Computed values

We ran PET-OMat-S+D3(BJ) (machine-learned potential) on MgZnTe2 [Pna21] and found that its unit cell volume is 490.3 Å³, its number of formula units Z is 4 and its volume per atom is 30.64 Å³.

When GaSiTe [C2/m] is calculated with rVV10, the unit cell volume (Z = 4) is 330.8 Å³.

We ran PET-MAD-S 1.6+D3(BJ) (machine-learned potential) on cubic ZrO₂ [Fm-3m] and found that its unit cell volume (12 atoms) is 130.3 Å³.

We ran PET-OMat-S+D3(BJ) (machine-learned potential) on BaLi₄Sb₂ [R-3m] and found that its unit cell volume (hexagonal axes, 21 atoms) is 491.1 Å³.

When Tl2MnF4 [I4/mmm] is calculated with WC, the unit cell volume (14 atoms) is 236.2 Å³ and the volume per atom is 16.87 Å³.

When Ga2TaSbO8 [P2/c] is calculated with r2SCAN, the unit cell volume is 255.1 Å³, the number of atoms in the cell is 24 and the volume per atom is 10.63 Å³.

We ran r2SCAN+rVV10 on BaSr₃Er₂Nb₂O₁₂ [Cm] and found that its unit cell volume is 563.6 Å³, its number of formula units Z is 2 and its volume per atom is 14.09 Å³.

When FePdSn₂Pb₂ [C2] is calculated with PBEsol, the unit cell volume (Z = 2) is 250.5 Å³.

We ran PBEsol on Sr₄Hf₃ZrO₁₂ [P4/m] and found that its unit cell volume is 270.3 Å³ and its number of formula units Z is 1.

We ran PBEsol on ZrTi₂NbSi₈ [Pmm2] and found that its unit cell volume (12 atoms) is 176.3 Å³.

We ran LDA+U on Cs₂CoS₂F [P-3m1] and found that its unit cell volume is 121.3 Å³ and its number of formula units Z is 1.

When chalcopyrite ZnSiAs₂ is calculated with HSE06, the unit cell volume (Z = 4) is 346.6 Å³ and the volume per atom is 21.66 Å³.

We ran PBEsol on CsNaI₂ [P4/nmm] and found that its unit cell volume is 370.6 Å³ and its number of formula units Z is 2.

We ran optPBE-vdW on Sr₂InAu₃Ge₄ [P-4m2] and found that its unit cell volume is 232.0 Å³ and its number of atoms in the cell is 10.

When ordered PbSi₀.₅Ge₁.₅ [P3m1] is calculated with r2SCAN, the unit cell volume is 335.9 Å³ and the number of atoms in the cell is 12.

When PtPdSi [I-4m2] is calculated with r2SCAN, the unit cell volume (Z = 2) is 92.07 Å³.

We ran LDA on CaZr₂Ir₂ [Fmmm] and found that its unit cell volume is 426.3 Å³ and its number of atoms in the cell is 20.

When InS [C2/m] is calculated with PBE+D3(BJ), the unit cell volume (Z = 4) is 183.9 Å³.

We ran PBEsol on SnGe3 [P3m1] and found that its unit cell volume is 308.1 Å³ and its number of atoms in the cell is 12.

We ran r2SCAN on LaLu₇Ir₈ [P4/mmm] and found that its unit cell volume is 304.6 Å³ and its number of formula units Z is 1.

When Zr20PbBiSb12N2 [P31m] is calculated with r2SCAN, the unit cell volume (36 atoms) is 776.5 Å³.

We ran r2SCAN on KCuGeP₂ [I-4m2] and found that its unit cell volume (10 atoms) is 209.2 Å³.

We ran r2SCANh on CsMgZn₃As₃ [Pmm2] and found that its unit cell volume is 192.8 Å³, its number of atoms in the cell is 8 and its volume per atom is 24.10 Å³.

We ran r2SCAN on Tl₂Te₂Se [Pnma] and found that its unit cell volume is 673.4 Å³ and its number of formula units Z is 4.

We ran PBEsol on ferroelectric LiTaO₃ and found that its unit cell volume (hexagonal axes) is 315.1 Å³ and its number of atoms in the cell is 30.

When cubic perovskite BaNbO3 [Pm-3m] is calculated with SevenNet-0 (machine-learned potential), the unit cell volume is 71.73 Å³ and the number of atoms in the cell is 5.

We ran r2SCAN on Mg3Se2Te [P63mc] and found that its unit cell volume is 342.6 Å³, its number of formula units Z is 2 and its volume per atom is 28.55 Å³.

When LiCo₂Se₂ [I4/mmm] is calculated with r2SCAN, the unit cell volume (10 atoms) is 179.9 Å³.

We ran r2SCAN on Pb₅CdSe₃Te₃ [P3m1] and found that its unit cell volume is 370.3 Å³, its number of atoms in the cell is 12 and its volume per atom is 30.86 Å³.

When ScZrSi₂As₂ [P4mm] is calculated with LDA, the unit cell volume (6 atoms) is 104.0 Å³.

When Au₂Al [Fm-3m] is calculated with HSE06, the unit cell volume is 220.8 Å³, the number of formula units Z is 4 and the volume per atom is 18.40 Å³.

We ran HISS on AlCo [Pnma] and found that its unit cell volume (8 atoms) is 90.79 Å³ and its volume per atom is 11.35 Å³.